Calculations on the Ag(111)–bismite-type Bi2O3(010) interface with r²SCAN+rVV10 with HSE06 band edges yield an n-type SBH of 1.28 eV.

With r²SCAN+rVV10 with HSE06 band edges, we obtain for fcc Al(100) on a trigonal SrMg2N2(10-11) substrate (remark: this method failed a lab check: a barrier's change between two metals on one substrate) an n-type SBH of 1.86 eV and a p-type SBH of 1.08 eV.

Calculations on rhombohedral PdCoO2(01-12) on a monoclinic As2Se3(010) substrate with r²SCAN+rVV10 with HSE06 band edges (remark: this method failed a lab check: a barrier's change between two metals on one substrate) yield an n-type SBH of 1.03 eV and a p-type SBH of 0.94 eV.

Calculations on MoSi2 on CdZnTe2(001) with r²SCAN with HSE06 band edges (remark: this method failed a lab check: a barrier's change between two contacts on one III–V crystal; this method failed a lab check: a barrier's change between two nitrides or other such compounds on Si or Ge) yield an n-type SBH of 0.726 eV and a p-type SBH of 0.750 eV.

Calculations on fcc Cu(110) on a rhombohedral Ag3AsSe3(11-20) substrate with r²SCAN+rVV10 with HSE06 band edges (remark: this method failed a lab check: a barrier's change between two metals on one substrate) yield an n-type SBH of 0.644 eV and a p-type SBH of 0.702 eV.

Calculations on HfRh/SiGe(110) with r²SCAN with HSE06 band edges (remark: this method failed its lab check) yield an n-type SBH of 0.69 eV and a p-type SBH of 0.35 eV.

With r²SCAN+rVV10 with HSE06 band edges, we obtain for the Cu(111)–fluorite-type SrF2(110) interface an n-type SBH of 4.34 eV.

Calculations on P63/mmc ZrNi3(10-10) on P4/nmm AgLaOS(103) with r²SCAN+rVV10 with HSE06 band edges (remark: this method failed a lab check: a barrier's change between two metals on one substrate) yield an n-type SBH of 0.537 eV and a p-type SBH of 1.86 eV.

Calculations on RhPb on AlGaN2(0001) with r²SCAN with HSE06 band edges (remark: this method failed its lab check) yield an n-type SBH of 1.30 eV and a p-type SBH of 2.88 eV.

With r²SCAN with HSE06 band edges, we obtain for AuIn2 on c-BN(110) (remark: this method failed its lab check) an n-type SBH of 2.03 eV and a p-type SBH of 3.76 eV.

Calculations on ScGe/InGaP2(110) with r²SCAN with HSE06 band edges (remark: this method failed its lab check) yield an n-type SBH of 0.77 eV and a p-type SBH of 0.97 eV.

With r²SCAN+rVV10 with HSE06 band edges, we obtain for hexagonal Zr5Ge3(10-10) on an orthorhombic Sb2Se3(100) substrate (remark: this method failed a lab check: a barrier's change between two metals on one substrate) an n-type SBH of 0.53 eV and a p-type SBH of 0.81 eV.

Calculations on RhGa/ZnO(0001) with r²SCAN with HSE06 band edges (remark: this method failed its lab check) yield an n-type SBH of -0.40 eV and a p-type SBH of 2.90 eV.

Calculations on CuPd(110) on GeO2(100) (rutile structure) with r²SCAN+rVV10 with HSE06 band edges yield an n-type SBH of -0.19 eV.

With r²SCAN+rVV10 with HSE06 band edges, we obtain for Fd-3m TiW(111) [bcc (111)] on P-3m1 MgI2(01-11) (remark: this method failed a lab check: a barrier's change between two metals on one substrate) an n-type SBH of 1.61 eV and a p-type SBH of 2.52 eV.

With r²SCAN with HSE06 band edges, we obtain for Nb/F-terminated diamond(110) (remark: this method failed its lab check) an n-type SBH of 0.73 eV and a p-type SBH of 4.56 eV.

Calculations on the RuAl(110)–ZrO2(111) (baddeleyite type) interface with r²SCAN+rVV10 with HSE06 band edges yield an n-type SBH of 1.66 eV.

With hybrid DFT (HSE06), we obtain for interstitial hydrogen segregated at the NiSi2(110)/Si(110) interface (1.59×10¹⁴ per cm²) (remark: another sort of site lies lower; an idealized interface; the same calculation in r2SCAN failed its lab check) an electron Schottky barrier height of 0.42 eV and a p-type SBH of 0.73 eV.

With r²SCAN+rVV10 with HSE06 band edges, we obtain for I-4 Ni3P(110) on R3m GeTe(11-20) (remark: this method failed a lab check: a barrier's change between two metals on one substrate) an n-type SBH of 0.798 eV.

Calculations on hexagonal NiAs(10-10) on a tetragonal LaCuOSe(100) substrate with r²SCAN+rVV10 with HSE06 band edges (remark: this method failed a lab check: a barrier's change between two metals on one substrate) yield an n-type SBH of 1.92 eV and a p-type SBH of 0.70 eV.

Calculations on amorphous Ta0.8Si0.2O2.4 on 4H-SiC with r²SCAN with hybrid band edges (remark: a learned potential made the glass; this method failed a lab check: barrier for electrons) yield an electron tunneling barrier of 0.636 eV.

With r²SCAN with HSE06 band edges, we obtain for Hf5Ga3/Si(110) (remark: this method failed its lab check) an n-type SBH of 0.61 eV and a p-type SBH of 0.51 eV.

With r²SCAN+rVV10 with HSE06 band edges, we obtain for CsCl-type HoHg(110) on a monoclinic SrBi2O4(100) substrate (remark: this method failed a lab check: a barrier's change between two metals on one substrate; 4f levels left out) an n-type SBH of -0.01 eV and a p-type SBH of 3.54 eV.

Calculations on Sc2Pt/SiGe(110) with r²SCAN with HSE06 band edges (remark: this method failed its lab check) yield an n-type SBH of 0.53 eV and a p-type SBH of 0.51 eV.

Calculations on the Pt3Sn(111)–scheelite-type SrMoO4(001) interface with r²SCAN+rVV10 with HSE06 band edges yield an n-type SBH of 1.27 eV.

Calculations on Fm-3m Pt(111) on I4/mmm Ca4Bi2O(001) with r²SCAN+rVV10 with HSE06 band edges (remark: this method failed a lab check: a barrier's change between two metals on one substrate) yield an n-type SBH of 0.684 eV and a p-type SBH of 0.239 eV.

With r²SCAN with HSE06 band edges, we obtain for Zr2Ni/O-terminated diamond(111) (remark: this method failed its lab check) an n-type SBH of 3.68 eV and a p-type SBH of 1.62 eV.

With r²SCAN with HSE06 band edges, we obtain for Sr/GaAs(110) (remark: this method failed a lab check: a barrier's change between two contacts on one III–V crystal; this method failed a lab check: a barrier's change between two nitrides or other such compounds on Si or Ge) an n-type SBH of 0.44 eV and a p-type SBH of 0.79 eV.

With r²SCAN+rVV10 with HSE06 band edges, we obtain for fcc Al(100) on a cubic MnSe(100) substrate (remark: this method failed a lab check: a barrier's change between two metals on one substrate) an n-type SBH of 1.01 eV and a p-type SBH of 1.19 eV.

With r²SCAN+rVV10 with HSE06 band edges, we obtain for δ-NbN(100) on a monoclinic Cu2GeSe3(010) substrate (remark: this method failed a lab check: a barrier's change between two metals on one substrate) an n-type SBH of 0.0646 eV and a p-type SBH of 0.419 eV.

With r²SCAN with HSE06 band edges, we obtain for NbCo2/GaSb(110) (remark: this method failed its lab check) an n-type SBH of 0.33 eV and a p-type SBH of 0.20 eV.

With r²SCAN with HSE06 band edges, we obtain for Rh/AlGaN2(000-1) (remark: this method failed its lab check) an n-type SBH of 2.45 eV and a p-type SBH of 1.74 eV.